Computed values

1. InZn<sub>2</sub>Sr<sub>3</sub>Ba<sub>3</sub> (P-62m): r2SCAN volumetric mass density 4.13 g/cm3
2. Ti<sub>3</sub>Te<sub>7</sub> (R-3m): r²SCAN+rVV10 volumetric mass density 6.15 g/cm3, energy above the convex hull of competing phases 93 meV/atom, E<sub>coh</sub> 3.88 eV/atom, electronic density of states at the Fermi level N(E<sub>F</sub>) 0.69 per eV per atom
3. W-Si glass (33 at.% Si, balance W): r2SCAN (remark: a learned potential made the glass) specific mass 14.6 g/cm3
4. Ti<sub>2</sub>Hf<sub>2</sub>CN<sub>3</sub> (P-3m1): r2SCAN volumetric mass density 9.729 g/cm3, average nearest-neighbor distance 2.194 angstrom, lattice parameter a 3.068 angstrom, c-axis lattice parameter 10.61 angstrom, average Ti-site bond length (6 nearest neighbors) 2.171 angstrom
5. Ti<sub>2</sub>N (P-3m1): r2SCAN volumetric mass density 4.921 g/cm3, average nearest-neighbor distance 2.090 angstrom, lattice parameter a 2.991 angstrom, c-axis lattice parameter 4.779 angstrom, average Ti-site bond length (3 nearest neighbors) 2.090 angstrom [expt.: Ti2N (P42/mnm): density 4.91 g/cm³ (X-ray density)]
6. amorphous Fe75B18Co7: r2SCAN (remark: a learned potential made the glass) specific mass 7.45 g/cm3
7. amorphous Se-Ge-Si (30 at.% Ge and 6 at.% Si, balance Se): a learned potential specific mass 3.983 g/cm3, atom density 32.405 atoms/nm³, average coordination number Z 2.710
8. Y<sub>2</sub>SrBaS<sub>5</sub> (Pnma): r2SCAN volumetric mass density 3.73 g/cm3, energy above the convex hull of competing phases 51 meV/atom, E<sub>coh</sub> 5.41 eV/atom
9. CrVO4-type VPO4 (Cmcm): r²SCAN+U volumetric mass density 3.75 g/cm3, energy above the convex hull of competing phases -46 meV/atom
10. RuIr<sub>2</sub>Nb (Cmcm): PBEsol volumetric mass density 16.57 g/cm3, average nearest-neighbor distance 2.706 angstrom, lattice parameter a 5.486 angstrom, lattice constant b 9.567 angstrom, c-axis lattice parameter 4.419 angstrom, average Ru-site bond length (12 nearest neighbors) 2.732 angstrom
11. BaV<sub>2</sub>O<sub>10</sub>P<sub>2</sub> (P2<sub>1</sub>/c): r²SCAN+U volumetric mass density 3.90 g/cm3, energy above the convex hull of competing phases 6 meV/atom
12. CuSnPTe (R3m): r²SCAN+rVV10 volumetric mass density 5.57 g/cm3, energy above the convex hull of competing phases 110 meV/atom, E<sub>coh</sub> 3.52 eV/atom, electronic density of states at the Fermi level N(E<sub>F</sub>) 0.20 per eV per atom
13. amorphous (Al<sub>0.62</sub>Y<sub>0.31</sub>La<sub>0.07</sub>)<sub>2</sub>O<sub>3</sub>: r²SCAN+rVV10 (remark: a learned potential made the glass) specific mass 4.13 g/cm3
14. GaZrSc<sub>2</sub> (Cmcm): r2SCAN volumetric mass density 4.98 g/cm3, E<sub>coh</sub> 4.48 eV/atom, electronic density of states at the Fermi level N(E<sub>F</sub>) 0.623 per eV per atom
15. Cr5In3Si2 (P-1): r2SCAN volumetric mass density 6.49 g/cm3, E<sub>coh</sub> 3.42 eV/atom, electronic density of states at the Fermi level N(E<sub>F</sub>) 0.424 per eV per atom
16. Mg2IrAg (F-43m): r2SCAN volumetric mass density 8.77 g/cm3, energy above the convex hull of competing phases 214 meV/atom, E<sub>coh</sub> 3.45 eV/atom, electronic density of states at the Fermi level N(E<sub>F</sub>) 0.33 per eV per atom